First-principles data

B₃Al₂P₂Sb₃ in R3m was studied in r2SCAN meta-GGA, where its formation energy per atom equals -0.09 eV/atom.
Negative charge carriers (e⁻) in Ca₅P₈ in C2/m was studied in r²SCAN + spin-orbit coupling, where its thermopower at 900 K for a doping level of 1e+18 cm⁻³ equals -678 μV K⁻¹, its thermopower at 900 K for a doping level of 1e+19 cm⁻³ equals -481 μV K⁻¹, its thermopower at 900 K for a doping level of 1e+20 cm⁻³ equals -285 μV K⁻¹ and its thermopower at 900 K for a doping level of 1e+21 cm⁻³ equals -104 μV K⁻¹.
Within r2SCAN meta-GGA, La₂Cu₃InAl₄ in P4̄m2 is found to have a magnitude of the In quadrupole coupling constant of 185 MHz and a highest In NQR frequency of 30.8 MHz.
Within DFT-LDA, Ca2PtGaO6 in R-3 is found to have a density of states within about 0.2 eV of the Fermi energy of 0.507 states/eV per atom.
O vacancy in β-B2O3 in Cmc21 (site 4a at 0 0.25 0.93) was studied in r²SCAN with HSE06 band edges (remark: further charges may be stable), where its no-phonon line energy for hole trapping by the defect in charge state -1 equals 7.03 eV, its relaxation energy for hole capture in charge state -1 equals 2.42 eV, its mean phonon energy of the q → q + 1 hole-capture transition with q = -1 equals 96 meV, its lower bound on the Huang–Rhys factor S for hole capture in charge state -1 equals 25.2, its classical barrier for nonradiative hole capture in charge state -1 equals 2.20 eV and its peak photon energy emitted if hole capture by the -1 charge state is radiative equals 4.61 eV.
CaPd₂As₂ in P4/nmm was studied in r2SCAN meta-GGA, where its calcium electric field gradient (Vzz) equals 0.38 ×10²¹ V/m², its electric field gradient asymmetry η at the calcium nucleus equals 0.00, its magnitude of the Ca quadrupole coupling constant equals 0.370 MHz and its highest Ca NQR frequency equals 0.079 MHz.
Ca₂Mn₄PbGe₃ in Amm2 (constrained to the Ba₂Mn₄PbGe₃ lattice) was studied in SOGGA, where its magnetization M equals 0.92 μ_B/atom.
Within r²SCAN+rVV10, Bi₂SiO₅(100) with a ZnO(112̄0) overlayer is found to have a shortest nearest-neighbour distance across the interface of 1.95 angstrom and an interface dipole potential step ΔV of -0.583 eV.